Calculated properties

Q: What does DFT (r2SCAN) give for Ba2AgAu4Si3 in P-4m2?
A: The DOS at E$_{F}$ with SOC is 0.38 per eV per atom.